{"formula": "ZnPd₂Co", "sg": "P4mm", "case": "+1.5% biaxial strain in the (001) plane", "xc": "PBEsol+DMFT", "largest long-lived d-shell local moment in the paramagnetic state [Bohr magnetons]": 1.537, "maximum instantaneous local moment of a d shell [Bohr magnetons]": 1.799}
{"formula": "baddeleyite titania", "case": "+3% biaxial strain in the (001) plane, other dimensions held", "xc": "PBEsol+DMFT", "largest long-lived d-shell local moment in the paramagnetic state [Bohr magnetons]": 0.025, "maximum instantaneous local moment of a d shell [Bohr magnetons]": 1.161}
{"formula": "AuMn₄C₂As", "sg": "P6̄m2", "xc": "PBEsol+DMFT", "largest long-lived d-shell local moment in the paramagnetic state [Bohr magnetons]": 2.456, "maximum instantaneous local moment of a d shell [Bohr magnetons]": 2.914}
{"formula": "PbCoMn₂", "sg": "F4̄3m", "case": "on the lattice of Mn2CoGe", "xc": "PBEsol+DMFT", "largest long-lived d-shell local moment in the paramagnetic state [Bohr magnetons]": 3.180, "maximum instantaneous local moment of a d shell [Bohr magnetons]": 3.408}
{"formula": "TiHf₂SiC₄", "sg": "P3m1", "xc": "PBEsol+DMFT", "largest long-lived d-shell local moment in the paramagnetic state [Bohr magnetons]": 0.000, "maximum instantaneous local moment of a d shell [Bohr magnetons]": 1.460}
{"formula": "PdO₂F₂", "sg": "P1̄", "case": "at 2 GPa", "xc": "PBEsol+DMFT", "largest long-lived d-shell local moment in the paramagnetic state [Bohr magnetons]": 0.030, "maximum instantaneous local moment of a d shell [Bohr magnetons]": 1.144}
{"formula": "RuIrLa₄Ca₄", "sg": "I4/mmm", "xc": "PBEsol+DMFT", "largest long-lived d-shell local moment in the paramagnetic state [Bohr magnetons]": 0.060, "maximum instantaneous local moment of a d shell [Bohr magnetons]": 1.412, "quasi-particle mass in units of the bare band mass": 1.005}
{"formula": "Ir₇Cr", "sg": "Fm3̄m", "case": "+3% biaxial strain in the (111) plane, other dimensions held", "xc": "PBEsol+DMFT", "largest long-lived d-shell local moment in the paramagnetic state [Bohr magnetons]": 1.871, "maximum instantaneous local moment of a d shell [Bohr magnetons]": 2.724, "quasi-particle mass in units of the bare band mass": 1.971}
{"formula": "V₂Ga₂O₇", "sg": "C2/m", "xc": "PBEsol+DMFT", "largest long-lived d-shell local moment in the paramagnetic state [Bohr magnetons]": 0.709, "maximum instantaneous local moment of a d shell [Bohr magnetons]": 1.600, "quasi-particle mass in units of the bare band mass": 2.287}
{"formula": "HfMnAu6", "sg": "C2/m", "case": "+1.2% uniaxial strain along [010]", "xc": "PBEsol+DMFT", "largest long-lived d-shell local moment in the paramagnetic state [Bohr magnetons]": 3.876, "maximum instantaneous local moment of a d shell [Bohr magnetons]": 3.955}
{"formula": "cubic VPbO₃", "case": "on the lattice of BaVO3", "xc": "PBEsol+DMFT", "largest long-lived d-shell local moment in the paramagnetic state [Bohr magnetons]": 0.497, "maximum instantaneous local moment of a d shell [Bohr magnetons]": 1.594, "quasi-particle mass in units of the bare band mass": 1.734}
{"formula": "FeMnLa₃Sb₃O₁₄", "sg": "R3̄m", "xc": "PBEsol+DMFT", "largest long-lived d-shell local moment in the paramagnetic state [Bohr magnetons]": 4.835, "maximum instantaneous local moment of a d shell [Bohr magnetons]": 4.851}
{"formula": "ZnPt₂RhO₆", "sg": "Cmmm", "case": "Se at the O position (Se_{O}) (4-fold site), 1 in 18", "xc": "PBEsol+DMFT", "largest long-lived d-shell local moment in the paramagnetic state [Bohr magnetons]": 0.624, "maximum instantaneous local moment of a d shell [Bohr magnetons]": 1.397}
{"formula": "Ga₃Pt₄Sr₂As", "sg": "C222", "case": "Ni at the Pt position (Ni_{Pt}) (site 1 of 3), 1 in 12", "xc": "PBEsol+DMFT", "largest long-lived d-shell local moment in the paramagnetic state [Bohr magnetons]": 0.122, "maximum instantaneous local moment of a d shell [Bohr magnetons]": 0.968}
{"formula": "MnRe₂O₈ (manganese(II) perrhenate)", "sg": "P3̄m1", "case": "+1% biaxial strain in the (0001) plane", "xc": "PBEsol+DMFT", "remark": "not the ground state", "largest long-lived d-shell local moment in the paramagnetic state [Bohr magnetons]": 4.758, "maximum instantaneous local moment of a d shell [Bohr magnetons]": 4.784}
{"formula": "FeAs4", "sg": "C2/m", "case": "(110) surface, 10.5 Å film", "xc": "PBEsol+DMFT", "largest long-lived d-shell local moment in the paramagnetic state [Bohr magnetons]": 0.483, "maximum instantaneous local moment of a d shell [Bohr magnetons]": 1.723, "quasi-particle mass in units of the bare band mass": 1.347}
{"formula": "Ru₂O₅", "sg": "C2/m", "xc": "PBEsol+DMFT", "largest long-lived d-shell local moment in the paramagnetic state [Bohr magnetons]": 0.180, "maximum instantaneous local moment of a d shell [Bohr magnetons]": 1.669, "quasi-particle mass in units of the bare band mass": 1.212}
{"formula": "V₂Ca₃O₆", "sg": "R3̄c", "xc": "PBEsol+DMFT", "largest long-lived d-shell local moment in the paramagnetic state [Bohr magnetons]": 1.946, "maximum instantaneous local moment of a d shell [Bohr magnetons]": 2.209}
{"formula": "Co₄IrNb", "sg": "F4̄3m", "xc": "PBEsol+DMFT", "largest long-lived d-shell local moment in the paramagnetic state [Bohr magnetons]": 0.619, "maximum instantaneous local moment of a d shell [Bohr magnetons]": 1.740}
{"formula": "Pd₅Co", "sg": "Cmmm", "xc": "PBEsol+DMFT", "largest long-lived d-shell local moment in the paramagnetic state [Bohr magnetons]": 1.916, "maximum instantaneous local moment of a d shell [Bohr magnetons]": 2.011}
{"formula": "Pd₉MnNb₂", "sg": "P4/mmm", "xc": "PBEsol+DMFT", "largest long-lived d-shell local moment in the paramagnetic state [Bohr magnetons]": 4.225, "maximum instantaneous local moment of a d shell [Bohr magnetons]": 4.286}
{"formula": "MnPtCu2", "sg": "I4/mmm", "case": "(100) surface, 3.7 Å film", "xc": "PBEsol+DMFT", "largest long-lived d-shell local moment in the paramagnetic state [Bohr magnetons]": 4.119, "maximum instantaneous local moment of a d shell [Bohr magnetons]": 4.181}
{"formula": "Co₂Ta", "sg": "Fd3̄m", "case": "-3% uniaxial strain along [111]", "xc": "PBEsol+DMFT", "largest long-lived d-shell local moment in the paramagnetic state [Bohr magnetons]": 0.281, "maximum instantaneous local moment of a d shell [Bohr magnetons]": 1.477, "quasi-particle mass in units of the bare band mass": 1.362}
{"formula": "CuZnCr4S8", "sg": "I-4m2", "case": "neutral S vacancy (next to 3 Cr and 1 Cu), 28-atom cell", "xc": "PBEsol+DMFT", "largest long-lived d-shell local moment in the paramagnetic state [Bohr magnetons]": 3.197, "maximum instantaneous local moment of a d shell [Bohr magnetons]": 3.424}